crystal & symmetry & functional & result \\
\hline
Au$_2$AgAsS$_4$ & No. 121 & DFT (PBEsol) & unit cell volume (Z = 2) 347.2 Å³; volume per atom 21.70 Å³ \\
Zr$_2$Ti$_2$PbSb (zirconium titanium lead antimonide) & No. 107 & vdW-DF3-opt1 & conventional cell volume 247.9 Å³; number of atoms in the cell 12 \\
Be$_3$CdS$_2$Se$_2$ & No. 156 & DFT (PBEsol) & volume of the conventional unit cell 143.8 Å³; number of atoms in the cell 8 \\
intermetallic MgScHf & No. 107 & MACE-MPA-0 (machine-learned potential) & volume of the conventional unit cell 136.9 Å³; number of formula units Z 2; volume per atom 22.81 Å³ \\
K$_2$GeBr$_6$ & No. 87 & r2SCAN meta-GGA & conventional cell volume 561.3 Å³; number of atoms in the cell 18 \\
ScFeCo2 & Fm-3m & r2SCAN meta-GGA & conventional cell volume 212.0 Å³; number of atoms in the cell 16 \\
CaPbF$_4$ (calcium lead fluoride) & No. 166 & WC & cell volume V (hexagonal axes, 18 atoms) 271.4 Å³ \\
Heusler Co$_2$FeGe & - & HSE06 hybrid DFT & conventional cell volume 187.0 Å³; number of atoms in the cell 16 \\